PdZn2O4 (P4122, tetragonal) by r²SCAN -> shear elastic modulus 60.4 GPa, Young modulus 163 GPa, negative ratio of transverse to axial strain 0.35, density 6.53 g/cm^3, bulk modulus (K) 177 GPa, universal anisotropy 0.21
ZnRh5Fe2 (I4/mmm, tetragonal) by r²SCAN -> shear elastic modulus 85.2 GPa, Young modulus 226 GPa, negative ratio of transverse to axial strain 0.33, density 10.7 g/cm^3, bulk modulus (K) 217 GPa, universal anisotropy 0.85
V2NiIr9 (P4/mmm) by r²SCAN -> shear elastic modulus 199 GPa, Young modulus 499 GPa, negative ratio of transverse to axial strain 0.25, density 19.1 g/cm^3, bulk modulus (K) 335 GPa, universal anisotropy 0.37
W3MnB4 (Pmm2) by r²SCAN -> shear elastic modulus 208 GPa, Young modulus 512 GPa, negative ratio of transverse to axial strain 0.23, density 13.6 g/cm^3, bulk modulus (K) 317 GPa, universal anisotropy 0.11
BaPdAu2In4 (R-3m) by r²SCAN -> shear elastic modulus 8.8 GPa, Young modulus 24.9 GPa, negative ratio of transverse to axial strain 0.42, density 8.96 g/cm^3, bulk modulus (K) 46.2 GPa, universal anisotropy 3.2
Pt3RhSc4 (P4/mmm, tetragonal) by r²SCAN -> shear elastic modulus 40.2 GPa, Young modulus 111 GPa, negative ratio of transverse to axial strain 0.38, density 10.3 g/cm^3, bulk modulus (K) 151 GPa, universal anisotropy 0.92
Ba2PtO2H2S2 (C2/m, monoclinic) by r²SCAN -> shear elastic modulus 17 GPa, Young modulus 46 GPa
NiTi3O (Cmcm, orthorhombic) by r²SCAN -> shear elastic modulus 93.2 GPa, Young modulus 240 GPa, negative ratio of transverse to axial strain 0.29, density 5.75 g/cm^3, bulk modulus (K) 188 GPa, universal anisotropy 0.11
Re6OsPt (P-6m2) by GGA-PBEsol -> shear elastic modulus 215 GPa, Young modulus 543 GPa
orthorhombic lanthanum orthoferrite (Pnma, orthorhombic) by r²SCAN -> shear elastic modulus 81 GPa, Young modulus 211 GPa [experiment: Young's modulus 213 GPa (ceramic)]
In3IrMg3Ge2 (P-62m, hexagonal) by r²SCAN -> shear elastic modulus 24.4 GPa, Young modulus 65.7 GPa, negative ratio of transverse to axial strain 0.35, density 6.82 g/cm^3, bulk modulus (K) 71.4 GPa, universal anisotropy 0.18
CrSbS3 (P21/m) by r2SCAN+rVV10 -> shear elastic modulus 21.0 GPa, Young modulus 53.5 GPa, negative ratio of transverse to axial strain 0.27, density 4.22 g/cm^3, bulk modulus (K) 33.6 GPa, universal anisotropy 2.6